DFT results

At the DFT-r2SCAN level, AgBaS₃Y (space group Cmcm) (T/K = 600) shows a wavenumber below which modes carry 50% of the heat in a polycrystal with 100 nm grains of 57 cm⁻¹ and a wavenumber below which modes carry 90% of the heat in a polycrystal with 100 nm grains of 143 cm⁻¹.
At the DFT-r2SCAN level, CuSc5Se8 (space group F-43m) (at 300 K) shows a wavenumber below which modes carry 50% of the heat in a polycrystal with 100 nm grains of 45 cm⁻¹ and a wavenumber below which modes carry 90% of the heat in a polycrystal with 100 nm grains of 125 cm⁻¹.
At the r2SCAN+U level, MnO₆Sn₂ (space group P4₂/mnm) (T/K = 600) shows a wavenumber below which modes carry 50% of the heat in a polycrystal with 100 nm grains of 110 cm⁻¹ and a wavenumber below which modes carry 90% of the heat in a polycrystal with 100 nm grains of 258 cm⁻¹.
At the r2SCAN+rVV10 level, BaCa₂PSb (space group P4mm) (T/K = 600) shows a wavenumber below which modes carry 50% of the heat in a polycrystal with 100 nm grains of 55 cm⁻¹ and a wavenumber below which modes carry 90% of the heat in a polycrystal with 100 nm grains of 260 cm⁻¹.
According to DFT-r2SCAN, Mg₃O₄Zn (space group P4̄3m) (T/K = 600) has a wavenumber below which modes carry 50% of the heat in a polycrystal with 100 nm grains of 146 cm⁻¹ and a wavenumber below which modes carry 90% of the heat in a polycrystal with 100 nm grains of 310 cm⁻¹.
At the r2SCAN+U level, CsFeMo₂O₈ (space group P3̄) (T/K = 300) shows a wavenumber below which modes carry 50% of the heat in a polycrystal with 100 nm grains of 69 cm⁻¹ and a wavenumber below which modes carry 90% of the heat in a polycrystal with 100 nm grains of 325 cm⁻¹.
At the r2SCAN+rVV10 level, GaRbS₂ (space group C2/c) (T/K = 300) shows a wavenumber below which modes carry 50% of the heat in a polycrystal with 100 nm grains of 35 cm⁻¹ and a wavenumber below which modes carry 90% of the heat in a polycrystal with 100 nm grains of 177 cm⁻¹.
According to DFT-r2SCAN, GdLa₇O₁₂ (space group I2₁2₁2₁) (T/K = 300) has a wavenumber below which modes carry 50% of the heat in a polycrystal with 100 nm grains of 56 cm⁻¹ and a wavenumber below which modes carry 90% of the heat in a polycrystal with 100 nm grains of 125 cm⁻¹.